{"formula": "HfTa3", "sg": "#65", "xc": "PET-OMAD-S (machine-learned potential)", "unit cell volume (Z = 2) [Å³]": 147.5, "volume per atom [Å³]": 18.43}
{"formula": "trirutile copper(II) tantalate", "xc": "r2SCAN+U", "unit cell volume [Å³]": 204.7, "number of formula units Z": 2, "volume per atom [Å³]": 11.37}
{"formula": "Mg7Bi2", "sg": "#162", "xc": "DFT (r2SCAN)", "unit cell volume (9 atoms) [Å³]": 221.7, "volume per atom [Å³]": 24.64}
{"formula": "Fe2Co7Ni", "sg": "P3m1", "xc": "DFT-PBE", "unit cell volume (Z = 1) [Å³]": 110.2}